Formula  Symmetry  Functional  Formation energy from the elements [eV per atom]
barium tin arsenide Ba3SnAs4  Pnma  r2SCAN+rVV10  -1.08
V-Cr-Al compound VCr3Al  Cm  r²SCAN  -0.09